Calculated properties

monoclinic PtZrS$_2$Se$_2$ in P2/m by DFT-LDA => volume of the conventional unit cell (6 atoms) 124.9 Å³, volume per atom 20.81 Å³
tetragonal ZnLi$_2$SiSe$_4$ in I-42m by r2SCAN+rVV10 => volume of the conventional unit cell (16 atoms) 352.8 Å³
monoclinic Nb$_2$Zn$_2$Se$_5$ in C2/m by r2SCAN+rVV10 => volume of the conventional unit cell 379.4 Å³, number of formula units Z 2, volume per atom 21.08 Å³
Li4MnOF4 in I4/mmm by r2SCAN+U => volume of the conventional unit cell 180.2 Å³, number of formula units Z 2
ULa2O6 in P-3m1 by r2SCAN+rVV10 => volume of the conventional unit cell (9 atoms) 129.1 Å³, volume per atom 14.35 Å³
BaPtAuBiSb in P21/m by GGA-PBEsol => volume of the conventional unit cell (10 atoms) 256.6 Å³
L12 Au3Ag in Pm-3m by EAM (force field) => volume of the conventional unit cell (4 atoms) 67.21 Å³
monoclinic TaPbRbO$_4$ in P2$_1$/m by r²SCAN => volume of the conventional unit cell (14 atoms) 310.8 Å³
monoclinic Au$_6$RuHf$_2$ in C2/m by PET-OMat-S (machine-learned potential) => volume of the conventional unit cell (Z = 2) 321.7 Å³
rhombohedral Ga$_3$Ir$_2$Os$_2$Hf in R3m by GGA-PBEsol => volume of the conventional unit cell (hexagonal axes) 347.3 Å³, number of atoms in the cell 24
monoclinic Al$_7$InP$_5$As$_3$ in Cm by GGA-PBE => volume of the conventional unit cell (32 atoms) 719.0 Å³
hexagonal Cd$_3$S$_2$Se in P6$_3$mc by r2SCAN+D3(BJ)-ATM => volume of the conventional unit cell 314.4 Å³, number of formula units Z 2, volume per atom 26.20 Å³
cubic CoIrZrHf in F-43m by r²SCAN (remark: not the ground state) => volume of the conventional unit cell (Z = 4) 273.4 Å³
BaCrF4 in Cmc21 by r2SCAN+U => volume of the conventional unit cell 367.0 Å³, number of formula units Z 4
trigonal In$_2$TeO$_6$ in P321 by HSE => volume of the conventional unit cell (Z = 3) 332.6 Å³
tetragonal Pb$_2$Ba$_3$O$_7$ in I4/mmm by r²SCAN => volume of the conventional unit cell (24 atoms) 405.8 Å³
rhombohedral PtIr$_2$La$_3$ in R-3c by r²SCAN => volume of the conventional unit cell (hexagonal axes, Z = 6) 923.0 Å³
AlAs by TM => volume of the conventional unit cell 181.0 Å³, number of atoms in the cell 8
hexagonal MoWN$_2$ in P-6m2 by GGA-PBEsol => volume of the conventional unit cell (4 atoms) 39.99 Å³
rhombohedral Al$_4$Ag in R-3m by optPBE-vdW => volume of the conventional unit cell (hexagonal axes) 254.0 Å³, number of atoms in the cell 15
C14 Al$_2$Zr in P6$_3$/mmc by PET-OMat (a learned potential that was trained on PBE), at its own relaxed structure and not DFT's => volume of the conventional unit cell 212.9 Å³, number of atoms in the cell 12
Sn3Cd3S2Te4 in Pm by GGA-PBEsol => volume of the conventional unit cell 326.1 Å³, number of formula units Z 1, volume per atom 27.18 Å³
ScInGa2O6 in Cm by GGA-PBE => volume of the conventional unit cell (20 atoms) 250.8 Å³, volume per atom 12.54 Å³
rhombohedral SrLi$_2$Na$_2$P$_2$ in R-3m by GGA-PBEsol => volume of the conventional unit cell (hexagonal axes) 429.4 Å³, number of atoms in the cell 21
monoclinic PtPdNa$_2$K$_2$As$_4$ in C2/m by r²SCAN => volume of the conventional unit cell 490.9 Å³, number of atoms in the cell 20, volume per atom 24.54 Å³
CuAu-ordered InGaP2 in P-4m2 by OFR2 => volume of the conventional unit cell 90.46 Å³, number of formula units Z 1, volume per atom 22.61 Å³
Cd5S4Se in I-4 by r2SCAN+rVV10 => volume of the conventional unit cell 513.3 Å³, number of formula units Z 2
RuPt in P4/mmm by r²SCAN => volume of the conventional unit cell 28.79 Å³, number of formula units Z 1
Ag4Se3 in I41/amd by N12 => volume of the conventional unit cell 777.6 Å³, number of formula units Z 4
FrK3I4 in #65 by HISS+SOC => volume of the conventional unit cell 788.9 Å³, number of atoms in the cell 16
rhombohedral Ru$_4$Ba$_5$O$_{15}$ in R-3m by r²SCAN => volume of the conventional unit cell (hexagonal axes, 72 atoms) 1058 Å³, volume per atom 14.70 Å³
hexagonal CuZnBa$_2$P$_2$ in P-6m2 by r²SCAN => volume of the conventional unit cell (Z = 1) 143.9 Å³, volume per atom 23.99 Å³